Calculated properties

Within r²SCAN, PdAgO2 in P2/m, monoclinic is found to have an energy separation ΔE to the next valence band of 0.33 eV. C10H6Cl4GaNSe2 in P-1, triclinic was studied in r²SCAN+rVV10, where its energy separation ΔE to the next valence band equals 0.29 eV. Al2Sm2SrO7 in I4/mmm, tetragonal was studied in r²SCAN, where its energy separation ΔE to the next valence band equals 0.00 eV. Hg2MgSe3 in Imm2, orthorhombic was studied in r²SCAN+rVV10, where its energy separation ΔE to the next valence band equals 0.00 eV. Sn2GaRbF8 in P-1, triclinic was studied in r²SCAN+rVV10, where its energy separation ΔE to the next valence band equals 1.01 eV. Within r²SCAN, KCe2PaO6(O2) in P2/m is found to have an energy separation ΔE to the next valence band of 0.69 eV. C17H15FO3S in P-1 was studied in r²SCAN+rVV10, where its energy separation ΔE to the next valence band equals 0.17 eV. Within r²SCAN+rVV10, Ag3FrO2 in P-3m1, trigonal is found to have an energy separation ΔE to the next valence band of 0.00 eV.